| formula | space group | theory | result |
|---|---|---|---|
| GaAlPSb | Pmm2, no. 25 | PBEsol | unit-cell volume 97.34 Å³; number of atoms in the cell 4 |
| BaCu4AlGe3 | Cmcm, no. 63 | r2SCAN | unit-cell volume 628.6 Å³; number of formula units Z 4; volume per atom 17.46 Å³ |
| Na2MgBi2 | P4/nmm | r2SCAN+rVV10 | unit-cell volume 290.4 Å³; number of atoms in the cell 10; volume per atom 29.04 Å³ |
| Y3IrCu2Al3 | P-62m, no. 189 | SevenNet-0 (machine-learned potential) | unit-cell volume (9 atoms) 175.2 Å³; volume per atom 19.47 Å³ |
| BiRuFe2O6 | R3, no. 146 | PBEsol | unit-cell volume (hexagonal axes, Z = 3) 338.4 Å³ |
| NbPdAl | P63/mmc, no. 194 | optB86b-vdW | unit-cell volume 94.24 Å³; number of formula units Z 2 |
| LaOsSi3 | I4mm, no. 107 | r2SCAN | unit-cell volume 183.6 Å³; number of formula units Z 2; volume per atom 18.36 Å³ |
| Ge | Fm-3m, no. 225 | PBE+rVV10L | unit-cell volume (4 atoms) 78.26 Å³ |
| Ni3Sn | P63/mmc | r2SCAN+rVV10 | unit-cell volume (8 atoms) 99.14 Å³; volume per atom 12.39 Å³ |
| Li2InGaSe4 | I-4, no. 82 | rev-vdW-DF2 | unit-cell volume 399.6 Å³; number of atoms in the cell 16 |
| ZrCu4ZnAl2 | P4/mmm, no. 123 | MACE-MPA-0 (machine-learned potential) | unit-cell volume 115.3 Å³; number of formula units Z 1 |
| Cd4ZnTe5 | R3m, no. 160 | PBEsol+D3(BJ) | unit-cell volume (hexagonal axes) 952.3 Å³; number of formula units Z 3 |
| KLiNb2O6 | P4mm | HSE06+D3 | unit-cell volume (10 atoms) 124.5 Å³ |
| Ca6Mg2N | Fm-3m | PET-OMAD-S (machine-learned potential) | unit-cell volume (36 atoms) 1066 Å³ |
| SrMg5Se2S4 | C2, no. 5 | HSE06 | unit-cell volume 481.7 Å³; number of formula units Z 2 |
| Mg4S2SeTe | P-4m2, no. 115 | r2SCAN | unit-cell volume 207.6 Å³; number of atoms in the cell 8 |
| Nb4Ga3Al | Pmm2, no. 25 | r2SCAN | unit-cell volume (8 atoms) 132.3 Å³ |
| Ti3VC3N | Cm | r2SCAN | unit-cell volume (16 atoms) 154.2 Å³; volume per atom 9.638 Å³ |
| RuPt3Ni2 | P3m1 | rMS-RPBEl | unit-cell volume (Z = 1) 81.70 Å³ |
| BaY2MgO5 | Immm | r2SCAN | unit-cell volume (18 atoms) 247.5 Å³; volume per atom 13.75 Å³ |
| YRh | P63/mmc, no. 194 | optPBE-vdW | unit-cell volume (4 atoms) 90.19 Å³ |
| ferroelectric LiTaO3 | R3c, no. 161 | PET-OMat-S+D3(BJ) (machine-learned potential) | unit-cell volume (hexagonal axes, Z = 6) 316.3 Å³ |
| AuRhIn2 | P4/mmm, no. 123 | r2SCAN+rVV10+SOC | unit-cell volume (Z = 1) 70.62 Å³ |
| HgScAu | Cmcm, no. 63 | r2SCAN | unit-cell volume (12 atoms) 237.5 Å³ |